DFT results

## W (110)/monoclinic tungsten trioxide-type WO3 (−101) stack
r²SCAN+rVV10 with HSE06 band edges results
Φ_Bn: -0.05 eV

## NbB (010)/SiGe (110)
r²SCAN+rVV10 with HSE06 band edges results
remark: this method failed a lab check: a barrier's change between two metals on one substrate
Φ_Bn: 0.99 eV
Φ_Bp: 0.02 eV

## interface between WC and 3C-SiC (100)
r²SCAN with HSE06 band edges results
remark: this method failed its lab check
Φ_Bn: 0.50 eV
Φ_Bp: 1.73 eV
lab value: WC on SiC (6H): Schottky barrier for electrons = 0.79 eV (n-type, contact deposited at 900 C), Schottky barrier for holes = 1.81 eV (p-type, contact deposited at 900 C)

## interface between Mo2B and AlN (0001)
r²SCAN with HSE06 band edges results
remark: this method failed its lab check
Φ_Bn: 2.61 eV
Φ_Bp: 3.00 eV

## Cu3Sn (021)/GdInO3 (11-20)
r²SCAN+rVV10 with HSE06 band edges results
remark: this method failed a lab check: a barrier's change between two metals on one substrate; 4f levels left out
Φ_Bn: 0.208 eV
Φ_Bp: 3.33 eV

## 1L WSSe (Se side down) in contact with IrO2 (110)
r²SCAN+rVV10 with HSE06 band edges results
remark: this method failed a lab check: a barrier's change between two contacts, against spectra
Φ_Bn: 1.865 eV
Φ_Bp: 0.065 eV

## AuSn (10-10)/InSe (0001) (P63/mmc)
r²SCAN+rVV10 with HSE06 band edges results
remark: this method failed a lab check: a barrier's change between two metals on one substrate
Φ_Bn: -0.19 eV
Φ_Bp: 1.31 eV

## interface between Zr2Ga and O-terminated diamond (100)
r²SCAN with HSE06 band edges results
remark: this method failed its lab check
Φ_Bn: 2.96 eV
Φ_Bp: 2.34 eV